Simulation summary

hybrid DFT (HSE06) gives rhombohedral Sr2Co3Ge (R-3m) (remark: doubtful: the cell isn't fully relaxed; another spin order may be lower) a net magnetic moment of 4.82 μB/formula unit.

r2SCAN+rVV10 gives orthorhombic CuInTeS (I2_12_12_1) a magnetic moment per formula unit of 0.00 μB.

r2SCAN+rVV10 predicts that triclinic LaTa2NbN6 (P-1) has a net moment of 0.00 μB/formula unit.

DFT (r2SCAN) gives rhombohedral Sc16HfSi15O56 (R-3m) a magnetic moment of 0.00 μB per formula unit.

DFT (PBE) gives hexagonal LiAl2B6 (P6/mmm) a total spin moment of 0.00 μB per formula unit.

DFT (PBEsol) predicts that triclinic Os2AlInO8 (P-1) (remark: another spin order may be lower) has a magnetic moment per formula unit of 1.13 μB.

r2SCAN+D3 predicts that triclinic MgSO4·5H2O (P-1) has a magnetic moment of 0.00 μB/formula unit.

DFT (r2SCAN) predicts that hexagonal VMo2N3 (P-62m) has a total magnetic moment of 0.00 μB per formula unit.

DFT (r2SCAN) gives SiOS (R-3) a total magnetic moment of 0.00 μB per formula unit.

r2SCAN+U gives monoclinic CsNp2F8 (C2/m) a magnetic moment per formula unit of 7.00 μB.

DFT (r2SCAN) gives cubic Fe7Co4Si5 (P-43m) a magnetic moment per formula unit of 16.06 μB.

r2SCAN+rVV10 gives monoclinic Ti3As4 (C2/m) (remark: the magnetic order is undecided) a total magnetic moment of 0.00 μB per formula unit.